First-principles data

Q: What does r²SCAN+rVV10 with HSE06 band edges give for orthorhombic Sb2Se3(100) covered by tetragonal BiOI(001)?
A: The valence band offset of BiOI with respect to Sb2Se3 is -1.35 eV and the conduction band offset of BiOI with respect to Sb2Se3 is -0.677 eV.

Task: estimate the r²SCAN+rVV10 with HSE06 band edges result for orthorhombic LaInO3(001) covered by orthorhombic LaLuO3(001), coincidence cell 2.
Answer: valence band offset of LaLuO3 with respect to LaInO3 -0.188 eV and conduction band offset of LaLuO3 with respect to LaInO3 2.02 eV

Q: What does r²SCAN+rVV10 with HSE06 band edges give for anosovite-type Ta3N5(001) covered by rhombohedral InF3(01-12), coincidence cell 2?
A: The valence band offset of InF3 with respect to Ta3N5 is -5.58 eV and the conduction band offset of InF3 with respect to Ta3N5 is -1.38 eV.

Task: estimate the r²SCAN+rVV10 with HSE06 band edges result for Pbam Bi2Al4O9(001) on I41/amd BaCu2O2(001).
Answer: valence band offset of Bi2Al4O9 with respect to BaCu2O2 -2.46 eV and conduction band offset of Bi2Al4O9 with respect to BaCu2O2 -1.18 eV

Q: What does r²SCAN+rVV10 with HSE06 band edges give for monoclinic Ga2O3(100) covered by orthorhombic Rh2S3(100)?
A: The valence band offset of Rh2S3 with respect to Ga2O3 is 3.01 eV and the conduction band offset of Rh2S3 with respect to Ga2O3 is -0.0133 eV.

Q: What does r²SCAN+rVV10 with HSE06 band edges give for cubic SnTe(100) covered by cubic ZnSe2(100)?
A: The valence band offset of ZnSe2 with respect to SnTe is -1.29 eV and the conduction band offset of ZnSe2 with respect to SnTe is 0.106 eV.

Task: estimate the r²SCAN+rVV10 with HSE06 band edges result for P21/c Sr2B2O5(001) on Fm-3m CaF2(110).
Answer: valence band offset of Sr2B2O5 with respect to CaF2 2.83 eV and conduction band offset of Sr2B2O5 with respect to CaF2 -0.491 eV

Task: estimate the r²SCAN+rVV10 with HSE06 band edges result for rhombohedral InGaZnO4(11-20) covered by rhombohedral RbHoS2(10-14) (remark: 4f levels left out).
Answer: valence band offset of RbHoS2 with respect to InGaZnO4 1.08 eV and conduction band offset of RbHoS2 with respect to InGaZnO4 1.25 eV

Q: What does r²SCAN+rVV10 with HSE06 band edges give for monoclinic Ta2O5(100) covered by SiO2(101) [P4_12_12]?
A: The valence band offset of SiO2 with respect to Ta2O5 is -0.495 eV and the conduction band offset of SiO2 with respect to Ta2O5 is 2.37 eV.
When the interface of SiO2 with Ta2O5 is measured, the conduction band offset is 3.1 eV (in size, film).

Task: estimate the r²SCAN+rVV10 with HSE06 band edges result for P42/nmc HfO2(100) on R-3c Fe2O3(01-12).
Answer: valence band offset of HfO2 with respect to Fe2O3 -0.75 eV and conduction band offset of HfO2 with respect to Fe2O3 2.11 eV

Task: estimate the r²SCAN+rVV10 with HSE06 band edges result for orthorhombic CsS(011) covered by rhombohedral AlF3(0001).
Answer: valence band offset of AlF3 with respect to CsS -9.86 eV and conduction band offset of AlF3 with respect to CsS -1.82 eV

Q: What does r²SCAN+rVV10 with HSE06 band edges give for hexagonal Si3N4(10-10) covered by monoclinic MnPS3(001)?
A: The valence band offset of MnPS3 with respect to Si3N4 is -0.308 eV and the conduction band offset of MnPS3 with respect to Si3N4 is -3.11 eV.

Q: What does r²SCAN+rVV10 with HSE06 band edges give for trigonal SrMg2Sb2(0001) covered by rhombohedral YI3(0001)?
A: The valence band offset of YI3 with respect to SrMg2Sb2 is -2.77 eV and the conduction band offset of YI3 with respect to SrMg2Sb2 is -0.685 eV.

Q: What does r²SCAN+rVV10 with HSE06 band edges give for cubic CuI(110) covered by tetragonal CdSnAs2(110) (remark: not checked against measurements)?
A: The valence band offset of CdSnAs2 with respect to CuI is 0.38 eV and the conduction band offset of CdSnAs2 with respect to CuI is -1.99 eV.

Task: estimate the r²SCAN+rVV10 with HSE06 band edges result for R-3m KLuS2(0001) on R-3c Al2O3(0001).
Answer: valence band offset of KLuS2 with respect to Al2O3 2.35 eV and conduction band offset of KLuS2 with respect to Al2O3 -2.57 eV

Q: What does r²SCAN+rVV10 with HSE06 band edges give for rhombohedral Ga2O3(0001) covered by cubic GaSb(111)A?
A: The valence band offset of GaSb with respect to Ga2O3 is 4.21 eV and the conduction band offset of GaSb with respect to Ga2O3 is 0.188 eV.

Q: What does r²SCAN+rVV10 with HSE06 band edges give for Fddd Sc2S3(001) on Ia-3 Y2O3(110)?
A: The valence band offset of Sc2S3 with respect to Y2O3 is 1.69 eV and the conduction band offset of Sc2S3 with respect to Y2O3 is -2.06 eV.

Task: estimate the r²SCAN+rVV10 with HSE06 band edges result for tetragonal ScVO4(100) covered by hexagonal CaIn2P2(0001).
Answer: valence band offset of CaIn2P2 with respect to ScVO4 3.32 eV and conduction band offset of CaIn2P2 with respect to ScVO4 0.32 eV

Task: estimate the r²SCAN+rVV10 with HSE06 band edges result for cubic PbSe(110) covered by pyrochlore Lu2Sn2O7(110).
Answer: valence band offset of Lu2Sn2O7 with respect to PbSe -2.69 eV

Q: What does r²SCAN+rVV10 with HSE06 band edges give for tetragonal CuInSe2(101) covered by tetragonal CdSiAs2(101) (remark: this method missed its lab check)?
A: The valence band offset of CdSiAs2 with respect to CuInSe2 is 0.41 eV and the conduction band offset of CdSiAs2 with respect to CuInSe2 is 1.12 eV.

Task: estimate the r²SCAN+rVV10 with HSE06 band edges result for 4H SiC(10-10) covered by orthorhombic Li2PdO2(011).
Answer: valence band offset of Li2PdO2 with respect to SiC -1.09 eV and conduction band offset of Li2PdO2 with respect to SiC -0.986 eV

Task: estimate the r²SCAN+rVV10 with HSE06 band edges result for cubic BaTe(100) covered by cubic K2PdCl6(111).
Answer: valence band offset of K2PdCl6 with respect to BaTe -1.48 eV and conduction band offset of K2PdCl6 with respect to BaTe -1.38 eV

Task: estimate the r²SCAN+rVV10 with HSE06 band edges result for cubic C(110) covered by monoclinic Ga4GeO8(001).
Answer: valence band offset of Ga4GeO8 with respect to C -1.58 eV and conduction band offset of Ga4GeO8 with respect to C -2.64 eV

Task: estimate the r²SCAN+rVV10 with HSE06 band edges result for hexagonal Sr3GaN3(10-11) covered by tetragonal SnO2(110).
Answer: valence band offset of SnO2 with respect to Sr3GaN3 -2.58 eV and conduction band offset of SnO2 with respect to Sr3GaN3 -1.15 eV

Q: What does r²SCAN+rVV10 with HSE06 band edges give for hexagonal AlN(10-10) covered by cubic CaO(100)?
A: The valence band offset of CaO with respect to AlN is -0.951 eV and the conduction band offset of CaO with respect to AlN is -1.28 eV.

Task: estimate the r²SCAN+rVV10 with HSE06 band edges result for cubic ScNiSb(110) covered by pyrochlore-type La2Zr2O7(110).
Answer: valence band offset of La2Zr2O7 with respect to ScNiSb -3.89 eV and conduction band offset of La2Zr2O7 with respect to ScNiSb 1.30 eV

Q: What does r²SCAN+rVV10 with HSE06 band edges give for hexagonal BN(0001) covered by trigonal CaI2(0001)?
A: The valence band offset of CaI2 with respect to BN is -0.111 eV and the conduction band offset of CaI2 with respect to BN is -1.35 eV.

Q: What does r²SCAN+rVV10 with HSE06 band edges give for tetragonal InGaAs2(112) [zincblende (110)] covered by B3 BeTe(110) (remark: not checked against measurements)?
A: The valence band offset of BeTe with respect to InGaAs2 is -0.50 eV and the conduction band offset of BeTe with respect to InGaAs2 is 1.32 eV.

Q: What does r²SCAN+rVV10 with HSE06 band edges give for P4/nmm BaHBr(001) on R-3m Ba2PCl(10-14)?
A: The valence band offset of BaHBr with respect to Ba2PCl is -1.60 eV and the conduction band offset of BaHBr with respect to Ba2PCl is 0.66 eV.

Q: What does r²SCAN+rVV10 with HSE06 band edges give for R-3m Ba3Nb2O8(0001) on Fm-3m ZrO2(111)?
A: The valence band offset of Ba3Nb2O8 with respect to ZrO2 is -0.89 eV and the conduction band offset of Ba3Nb2O8 with respect to ZrO2 is 0.30 eV.

Q: What does r²SCAN+rVV10 with HSE06 band edges give for P42/mnm TiO2(100) on Pnma MgB4(101)?
A: The valence band offset of TiO2 with respect to MgB4 is -3.24 eV and the conduction band offset of TiO2 with respect to MgB4 is -0.54 eV.

Q: What does r²SCAN+rVV10 with HSE06 band edges give for Cmce P(010) on P42/mnm SnO2(110), fit 3?
A: The valence band offset of P with respect to SnO2 is 3.56 eV and the conduction band offset of P with respect to SnO2 is 1.10 eV.